Calculated properties

With r²SCAN, we obtain for Ba2Pt4AuAs3 [P-4m2] a mean Bader charge (Ba) of 1.34 e, a mean Bader charge (Pt) of -0.57 e, a mean Bader charge (Au) of -0.30 e and a mean Bader charge (As) of -0.03 e.

Calculations on Ru5Rh [C2/m] (-1.2% biaxial strain in the (001) plane) with r2SCAN+rVV10 yield a density of states within about 0.4 eV of the Fermi level of 0.832 states/eV per atom.

Calculations on α-Ga(100) on top of rock-salt NaI(100) with r2SCAN+rVV10 (remark: this method failed a lab check: work of separation) yield a work of separation of 0.26 J/m².

Calculations on Cu₄ErGe₂ [P4₂/mnm] with r2SCAN, from the optical spectrum yield a plasma energy of the free electrons of 4.02 eV.

With r2SCAN+U, we obtain for CoF₄Rb₂ [I4/mmm] a bulk modulus of 47 GPa.

With r2SCAN with HSE06 band edges, we obtain for Ni on Sb's site in LaSb3O9 [Cmcm] (site 8f at 0 0.38 0.59) (remark: further charges may be stable) an emission width at 300 K (electron capture at charge 0) of 0.60 eV.

Calculations on SbSeY₂ [C2/m] with MS-PBEl yield a volume of 27 Å³ per atom.

With HSE, we obtain for fluorine incorporated on the sulfur sublattice in Ag₂BInS₄ [I-4] a transition level above valence band (+1/-1) of 1.21 eV and a transition level below conduction band (+1/-1) of 0.94 eV.

With HSE, we obtain for F₆Mn₂Zn [P4₂/mnm] a calculated least direct gap of 4.83 eV.

Calculations on C14H8Cd3N10S6 [P-1] with r2SCAN+rVV10 yield a mean electron effective mass of 30.00 electron masses.

Calculations on N₇Sc₄Y₃ [Immm] with PET-OMat-S+D3(BJ) (machine-learned potential) yield a bulk modulus of 180 GPa.

With r²SCAN, we obtain for NbNiP₂ [Pnma] a resistivity at 300 K (a) of 31 μΩ cm, a resistivity at 300 K (b) of 40 μΩ cm and a resistivity at 300 K (c) of 52 μΩ cm.

Calculations on a neutral silicon vacancy in Al₂Ba₃Si₂ [Immm] (silicon chemical potential at its upper limit) with r²SCAN yield a unrelaxed formation energy of 2.38 eV.

With r2SCAN+rVV10 shifted to the HSE06 gap, we obtain for AsCsS [C2/m] a refractive index at long wavelengths of 2.52, an electronic permittivity of 6.33, a refractive index at 589 nm of 2.31, a birefringence at long wavelengths of 0.618, a birefringence at 589 nm of 0.496 and an onset of direct absorption at 1 per μm of 1.22 eV.

Calculations on AsLaNZn(11-20) surface [R3m] (7.9 Å thick layer) with AM05 yield a density of states within about 0.2 eV of the Fermi level of 0.676 states/eV per atom.

Calculations on mobile holes (h⁺) in α-ruthenium tetraphosphide [P2₁/c] with r2SCAN+SOC (remark: The undoped crystal's own electrons and holes change the coefficient by 10 μV/K or more up to 10¹⁹ per cm³ at 900 K, and the second set's often at heavier doping and lower temperature too. Those values hang on the gap, and on giving electrons and holes the same relaxation time. r2SCAN usually makes a gap too narrow. HSE06 gives these bands a gap of 1.49 eV) yield a Seebeck coefficient at 600 K (doping 1e+18 per cm³) of 699 μV/K, a Seebeck coefficient at 600 K (doping 1e+19 per cm³) of 502 μV/K, a Seebeck coefficient at 600 K (doping 1e+20 per cm³) of 307 μV/K and a Seebeck coefficient at 600 K (doping 1e+21 per cm³) of 128 μV/K.